Q: What does r2SCAN+rVV10 give for rhombohedral Bi (01-12) grown on rhombohedral AgInO2 (01-12) (remark: this method failed a lab check: work of separation)?
A: The work of separation is 0.70 J/m².

Q: What does r2SCAN+rVV10 give for Fm-3m Al(111) on I4/mcm Nb5Ge3(110), fit 2?
A: The work of separation is 3.22 J/m², the shortest distance across the interface is 2.52 Å and the work function of the film minus that of the substrate is 0.275 eV.

Task: estimate the r2SCAN+rVV10 result for tetragonal BiOF (001) grown on monoclinic Zn3Mo2O9 (001).
Answer: work of separation 0.88 J/m², shortest distance across the interface 2.01 Å and interface dipole Δ -0.73 eV

Task: estimate the r2SCAN+rVV10 result for pyrite-type RuTe2 (111) grown on hexagonal BaAgP (0001), fit 2.
Answer: work of separation 1.16 J/m², shortest distance across the interface 3.30 Å and interface dipole Δ 3.13 eV

Q: What does r2SCAN+rVV10 give for tetragonal TiSb2 (112) grown on trigonal CaZn2P2 (0001) (remark: this method failed a lab check: work of separation)?
A: The work of separation is 0.75 J/m².

Q: What does r2SCAN+rVV10 give for bcc Mo (100) grown on rock-salt MgO (100), fit 2 (remark: this method failed a lab check: work of separation)?
A: The work of separation is 1.34 J/m².

Task: estimate the r2SCAN+rVV10 result for body-centered tetragonal In (110) grown on hexagonal MnTe (10-10) (remark: this method failed a lab check: work of separation).
Answer: work of separation 0.662 J/m²

Q: What does r2SCAN+rVV10 give for tetragonal TeO2 (101) grown on half-Heusler ThNiSn (100)?
A: The work of separation is 1.88 J/m² and the shortest distance across the interface is 1.93 Å.

Q: What does r2SCAN+rVV10 give for TiSi2 (111) (Fddd) grown on tetragonal MgF2 (100) (remark: this method failed a lab check: work of separation)?
A: The work of separation is 0.26 J/m².

Q: What does r2SCAN+rVV10 give for R-3m LaCuO2(01-12) on F-43m ZnSe(110), fit 2?
A: The work of separation is 0.616 J/m², the shortest distance across the interface is 1.96 Å and the interface dipole Δ is -1.09 eV.

Q: What does r2SCAN+rVV10 give for β-Mo2N (001) grown on hexagonal Co (0001)?
A: The work of separation is 3.45 J/m², the shortest distance across the interface is 2.27 Å and the work function of the film minus that of the substrate is -1.41 eV.

Q: What does r2SCAN+rVV10 give for face-centered cubic Ag (111) grown on rhombohedral InGaZnO4 (11-20) (remark: this method failed a lab check: work of separation)?
A: The work of separation is 1.11 J/m².

Task: estimate the r2SCAN+rVV10 result for P-421c Pd4S(110) on P63mc BeO(10-10) (remark: this method failed a lab check: work of separation).
Answer: work of separation 1.09 J/m²

Q: What does r2SCAN+rVV10 give for tetragonal Sn (110) grown on tetragonal Mo2B (211)?
A: The work of separation is 2.76 J/m², the shortest distance across the interface is 2.32 Å and the work function of the film minus that of the substrate is -0.20 eV.

Q: What does r2SCAN+rVV10 give for cubic RuAl (100) grown on tetragonal BaS3 (001) (remark: this method failed a lab check: work of separation)?
A: The work of separation is 3.74 J/m².

Q: What does r2SCAN+rVV10 give for Fm-3m TiN(100) on P63/mmc LaSeF(10-10) (remark: this method failed a lab check: work of separation)?
A: The work of separation is 0.659 J/m².

Q: What does r2SCAN+rVV10 give for tetragonal ZrO2 (100) grown on tetragonal CaHCl (001)?
A: The work of separation is 0.334 J/m², the shortest distance across the interface is 3.00 Å and the interface dipole Δ is 0.274 eV.

Task: estimate the r2SCAN+rVV10 result for orthorhombic Cr3C2 (001) grown on hexagonal Hf5Ge3 (10-10).
Answer: work of separation 4.36 J/m², shortest distance across the interface 2.34 Å and work function of the film minus that of the substrate 1.07 eV

Q: What does r2SCAN+rVV10 give for cubic BaTe (100) grown on cubic Mg2Ge (110)?
A: The work of separation is 0.498 J/m², the shortest distance across the interface is 3.09 Å and the interface dipole Δ is -1.21 eV.

Task: estimate the r2SCAN+rVV10 result for P4/mbm Hf3Si2(100) on Pnma PtSi(011).
Answer: work of separation 3.51 J/m², shortest distance across the interface 2.35 Å and work function of the film minus that of the substrate -1.65 eV

Task: estimate the r2SCAN+rVV10 result for I4/mcm CuAl2(110) on Fm-3m LiI(100) (remark: this method failed a lab check: work of separation).
Answer: work of separation 0.40 J/m²

Task: estimate the r2SCAN+rVV10 result for bcc Li (100) grown on tetragonal Mn3Ga (100), fit 4.
Answer: work of separation 1.82 J/m², shortest distance across the interface 2.62 Å and work function of the film minus that of the substrate -1.42 eV

Q: What does r2SCAN+rVV10 give for P6/mmm YCu5(10-10) on P4/mmm TiAlN2(001) [rock salt (100)]?
A: The work of separation is 2.27 J/m², the shortest distance across the interface is 2.06 Å and the work function of the film minus that of the substrate is 2.67 eV.

Q: What does r2SCAN+rVV10 give for orthorhombic Ag3PS4 (110) grown on rhombohedral RbYS2 (10-11)?
A: The work of separation is 0.449 J/m², the shortest distance across the interface is 2.41 Å and the interface dipole Δ is 1.90 eV.